{"formula": "BaBi2O4", "sg": "No. 12", "xc": "GW (G0W0 from r2SCAN)", "theoretical least direct gap [eV]": 4.21, "quasiparticle weight at valence top": 0.76, "quasiparticle weight at conduction bottom": 0.81, "theoretical band gap with spin-orbit coupling [eV]": 4.02, "theoretical least direct gap with spin-orbit coupling [eV]": 4.05}